First-principles data

| Formula | Space group | Case | Theory | Electronic density of states near the Fermi level (within about 0.2 eV) [states/eV per atom] |
|---|---|---|---|---|
| PSSb | #129 | in the SbPSe lattice | r2SCAN+D3(BJ) | 0.336 |
| vanadium tungsten silicide V₂WSi₂ | #127 | (100) facet, t_film = 16.1 Å | DFT (LDA) | 0.797 |
| strontium rhodium arsenide SrRhAs | #194 | (112̄0) facet, t_film = 6.2 Å | r2SCAN+SOC | 0.583 |
| rhodium monoboride | #194 | - | HISS | 0.087 |